Calculated properties

DFT-r2SCAN run on IrAuS4 (P2/m), +2.25% biaxial strain in the (001) plane (remark: doubtful) finished: hole mass (harmonic mean over directions) = 0.836 m_e
r2SCAN+U+rVV10 run on TlWBr6 (C2/c) finished: electrons per atom (filled shells, Tl 6s) = 2.0, band centre from the valence band top (filled shells, Tl 6s) = -3.31 eV, electrons per atom (filled shells, Tl 6p) = 0.9, electrons per atom (filled shells, W 5d) = 4.3, electrons per atom (filled shells, Br 4p) = 5.2, band centre from the valence band top (filled shells, Br 4p) = -2.08 eV
PBE0 run on MgO, complex of substitutional Li on the Mg site and substitutional B on the Mg site finished: binding energy (positive if they attract) (B_Mg(+1) + Li_Mg(0) → B_Mg–Li_Mg(+1)) = 0.90 eV, binding energy (positive if they attract) (B_Mg(+1) + Li_Mg(-1) → B_Mg–Li_Mg(0)) = 1.01 eV, binding energy (positive if they attract) (B_Mg(0) + Li_Mg(-1) → B_Mg–Li_Mg(-1)) = 0.33 eV
DFT-r2SCAN run on CaPt3O6 (Cmmm) finished: elastic constant (C44) = 43.4 GPa, elastic constant (C55) = 50.7 GPa, elastic constant (C66) = 107 GPa
DFT-r2SCAN run on Zr2Ir3In2 (R3m), (01-15) surface plane finished: surface energy = 1.69 J/m²
r2SCAN+rVV10 with HSE06 band edges run on P63/mmc BN(0001) on Fddd BaAu2P4(011) finished: valence offset (film less substrate) = -2.18 eV, conduction offset (film less substrate) = 2.57 eV
DFT-r2SCAN run on HoNiB4 (I4/mmm) finished: shear modulus = 148 GPa, Young's modulus = 357 GPa, Poisson ratio = 0.20, density = 7.47 g/cm³, hydrostatic bulk modulus = 200 GPa, universal anisotropy index = 0.19
DFT-PBEsol run on HfTi2CuAu2Al3 (Amm2) finished: volume = 16.4 Å³ per atom
DFT-r2SCAN run on BaAuSn2Ge (I4mm) finished: states at the Fermi level = 0.20 per eV per atom
r2SCAN+rVV10 run on C7H7BN2O (P21/c) finished: energy above hull = 239 meV/atom, cohesive energy = 5.18 eV/atom, density = 1.50 g/cm³
DFT-r2SCAN run on Hf2Ni2InBi (I-42d) finished: rms displacement along one axis at 0 K (Hf) = 0.030 Å, rms displacement along one axis at 0 K (Ni) = 0.039 Å, rms displacement along one axis at 0 K (In) = 0.034 Å, rms displacement along one axis at 0 K (Bi) = 0.029 Å
r2SCAN with HSE06 band edges run on ZrTiO4 (P2/c), O vacancy, site 4g at 0.24 0.08 0.59 (remark: further charges may be stable) finished: transition level above valence band (+2/+1) = 3.68 eV, transition level below conduction band (+2/+1) = 1.07 eV, transition level above valence band (+1/0) = 4.00 eV, transition level below conduction band (+1/0) = 0.74 eV
DFT-r2SCAN run on La2Pd2Si (Immm) finished: bulk modulus = 93 GPa
r2SCAN+rVV10 run on Ba3Bi (P21/m) finished: magnetisation = 0.046 T, spin polarisation at Fermi level = -34 %
r2SCAN+rVV10 run on K3US4 (P2/c) finished: net moment = 0.00 μB per atom
DFT-HSE06 run on RbPdF3 (Pm-3m) finished: calculated band gap = 3.61 eV
r2SCAN+rVV10 run on P31c Si3N4(10-10) grown on Pnma K2SO4(001) finished: work of separation = 1.65 J/m², shortest distance across = 1.74 Å, interface dipole = 2.78 eV
revPBE run on AgAuTe4 (P2/c) finished: elastic constant C33 = 55.5 GPa, elastic constant C44 = 11.1 GPa, elastic constant C66 = 14.9 GPa
DFT-r2SCAN run on La–Hf–Al–O glass (21.8 at.% La, 12.4 at.% Hf, 3.4 at.% Al and 62.5 at.% O) (remark: a learned potential made the glass) finished: static dielectric constant = 22.522
r2SCAN+U run on V2O3F3 (C2) finished: net moment = 0.00 μB per atom
DFT-r2SCAN run on CaScNi2Ga (Imm2) finished: field gradient Vzz (Ga) = 7.94 ×10²¹ V/m², field gradient's asymmetry (Ga) = 0.57, quadrupole coupling size (Ga) = 32.8 MHz, highest NQR line (Ga) = 17.3 MHz
DFT-r2SCAN run on Zr3Ru3Ge2Si (P-62m) finished: elastic constant (C11) = 331 GPa, elastic constant (C12) = 126 GPa, elastic constant (C13) = 139 GPa, elastic constant (C33) = 290 GPa, elastic constant (C44) = 116 GPa
DFT-r2SCAN run on Sc3Pt3CuGe2 (P-62m), (10-10) surface, 17.0 Å film finished: surface energy = 1.80 J/m²
r2SCAN+U run on Ra4GdMn3O12 (R-3m) finished: sizes of spin moments (with spin-orbit coupling, Gd) = 6.75 μB, sizes of spin moments (with spin-orbit coupling, Mn) = 2.51 μB, net spin moment (with spin-orbit coupling) = 14.98 μB per formula unit